First-principles data

Q: What does r2SCAN meta-GGA give for trigonal Ta6CN [No. 163]?
A: The density is 15.47 g/cm³, the energy above competing phases is 108 meV/atom, the cohesive energy is 8.07 eV/atom and the states at Fermi level is 0.79 per eV per atom.

Task: estimate the TASK result for a thin (0001)-oriented layer of MgGa2 (about 10 Å thick).
Answer: work function 4.6 eV

Task: estimate the r2SCAN+rVV10 with HSE06 band edges result for interstitial H in CdMoTeO6 [P-421m].
Answer: zero phonon line (hole capture at charge 0) 3.06 eV, relaxation energy (hole capture at charge 0) 1.16 eV, mean phonon energy (hole capture at charge 0) 65 meV, lower bound on the Huang Rhys factor (hole capture at charge 0) 17.8, classical barrier to nonradiative capture (hole capture at charge 0) 0.78 eV and emission peak if radiative (hole capture at charge 0) 1.90 eV

Task: estimate the r2SCAN+U result for monoclinic LaMn4O(BO3)3 [No. 8].
Answer: Neel temperature 29 K, mean field temperature 47 K, Curie Weiss temperature -27 K, magnon bandwidth 5.5 meV and slowest magnon speed 0.78 km/s

Q: What does HSE06 with spin–orbit coupling give for hole-type charge carriers in monoclinic AgGeF5 [No. 15] (remark: The holes are so heavy that they may hop rather than move in bands, which the calculation assumes)?
A: The Seebeck coefficient at 600 K (doping 1e+18 per cm³) is 884 μV/K, the Seebeck coefficient at 600 K (doping 1e+19 per cm³) is 686 μV/K, the Seebeck coefficient at 600 K (doping 1e+20 per cm³) is 487 μV/K and the Seebeck coefficient at 600 K (doping 1e+21 per cm³) is 287 μV/K.

Q: What does r2SCAN meta-GGA give for monoclinic Cs3GaO3 [No. 12]?
A: The electron effective mass is 0.43 m_e.

Q: What does r2SCAN+rVV10 give for TaS3 [C2/m]?
A: The daylight through a 10 nm film is 59 %, the width of hyperbolic range is 0.63 eV and the mean interband ε2 from 800 to 2500 nm is 2.3.

Q: What does HSE06 hybrid DFT give for tetragonal K2Ca2SbP [No. 99]?
A: The calculated least direct gap is 2.24 eV, the calculated band gap with spin-orbit coupling is 2.08 eV and the calculated least direct gap with spin-orbit coupling is 2.08 eV.

Task: estimate the HSE06 hybrid DFT result for N on C's site next to N on C's site in 3C-SiC [F-43m].
Answer: binding energy (positive if they attract) (N_C(+1) + N_C(+1) → N_C–N_C(+2)) -0.48 eV

Q: What does r2SCAN meta-GGA give for orthorhombic TiV4Al [No. 65]?
A: The plasma frequency is 2.58 eV, the rms Fermi velocity is 2.26 ×10⁵ m/s, the resistivity times mean free path is 18.1 ×10⁻¹⁶ Ω m², the lowest plasma frequency is 1.76 eV, the highest plasma frequency is 3.06 eV and the resistivity times mean free path along best axis is 12.9 ×10⁻¹⁶ Ω m².

Task: estimate the r2SCAN meta-GGA result for orthorhombic K2RuOF4 [No. 55].
Answer: magnetic moment 0.0 μB/atom

Task: estimate the r2SCAN meta-GGA result for monoclinic Na3In2(PO4)3 [No. 15].
Answer: electron Frohlich coupling 3.20, electron polaron binding 164 meV, electron polaron mass 0.93 m_e and mean longitudinal polar phonon 49 meV